DFT results

At the r2SCAN+U level, Li2AgCu3O6 (space group C2/m) (temperature: 300) shows a lattice thermal conductivity in its best direction at 300 K by the Boltzmann equation in r2SCAN+U of 23.27 W/(m K), a mean lattice thermal conductivity with one isotope of each element at 300 K by the Boltzmann equation in r2SCAN+U of 9.66 W/(m K), a share of the heat-carrying phonons' scattering that is by four-phonon collisions at 300 K by the Boltzmann equation in r2SCAN+U of 16.0 %, a free path beyond which half of the heat is carried at 300 K by the Boltzmann equation in r2SCAN+U of 10.8 nm, a lattice thermal conductivity along a at 300 K by the Boltzmann equation in r2SCAN+U of 3.02 W/(m K) and a lattice thermal conductivity along b at 300 K by the Boltzmann equation in r2SCAN+U of 23.27 W/(m K).